cubic TiSr$_{2}$GeO$_{6}$ [No. 225] by DFT-r2SCAN => magnetic moment 0.00 μB/formula unit
hexagonal In$_{2}$Te$_{3}$ [No. 169] by r2SCAN+rVV10 => total magnetic moment 0.00 μB per formula unit
hexagonal CoLi$_{8}$O$_{6}$ [No. 185] by DFT-PBE (remark: doubtful) => net magnetisation per formula unit 5.00 Bohr magnetons
triclinic Mo$_{2}$WN [No. 2] by DFT-r2SCAN => magnetic moment per formula unit 0.00 μB
tetragonal ThGeS [No. 139] by r2SCAN+rVV10 => magnetic moment per formula unit 0.00 μB
monoclinic NbNiCa$_{2}$O$_{6}$ [No. 11] by r2SCAN+U => net magnetisation per formula unit 1.0 Bohr magnetons
tetragonal Ni$_{3}$Pd [No. 123] by LDA (VWN) => net moment 2.18 μB/formula unit
Pr3Ir7Ga2 [R-3m] by DFT-r2SCAN (remark: 4f moments left out) => magnetic moment 0.00 μB/formula unit
hexagonal MnCsBr$_{3}$ [No. 194] by DFT-PBEsol (remark: in its own antiferromagnetic order) => net magnetic moment 0.00 μB/formula unit
tetragonal UTh$_{8}$P [No. 139] by DFT-r2SCAN => magnetic moment 3.2 μB per formula unit
tetragonal TiGeSb [No. 129] by DFT-r2SCAN => M$_{tot}$ 0.00 μB per formula unit
hexagonal MoSe$_{2}$ [No. 187] by r2SCAN+rVV10 => net magnetic moment 0.00 μB per formula unit
post-perovskite IrCaO$_{3}$ by DFT-r2SCAN (remark: doubtful; other calculations of this phase find no net moment) => net moment 0.97 μB/formula unit
tetragonal CuMnSc$_{2}$C [No. 123] by DFT (LDA) (remark: not the ground state) => net magnetic moment 0.00 μB/formula unit
tetragonal HfY$_{2}$Ca$_{2}$CO$_{2}$N$_{2}$ [No. 129] by DFT-r2SCAN => total spin moment 0.00 μB/formula unit
monoclinic Pb$_{2}$TeO$_{5}$ [No. 15] by DFT-HSE06 => magnetic moment 0.00 μB/formula unit
CePd2Zn3 [P6/mmm] by DFT-r2SCAN => magnetic moment per formula unit 1.23 μB
tetragonal Ni$_{2}$Sr$_{3}$O$_{6}$ [No. 139] by DFT-r2SCAN => total magnetic moment per formula unit 0.00 μB
tetragonal Ti$_{2}$Zn$_{3}$N$_{4}$ [No. 139] by DFT-r2SCAN => total spin moment per formula unit 0.00 μB
orthorhombic Mn$_{3}$Hf$_{2}$Ge$_{4}$ [No. 69] by DFT (LDA) => total spin moment per formula unit 4.66 μB
L12 Pt$_{3}$Fe [No. 221] by MVS (remark: not the ground state) => total magnetic moment 5.04 μB/formula unit
cubic NiRbF$_{3}$ [No. 221] by mBJ => net magnetisation per formula unit 0.00 Bohr magnetons
monoclinic TaSnRbO$_{5}$ [No. 11] by DFT-r2SCAN => magnetic moment 0.00 μB/formula unit
tetragonal MnBaSi [No. 129] by r2SCAN+D3(BJ) (remark: other calculations of this phase find no net moment) => M$_{tot}$ 3.65 μB per formula unit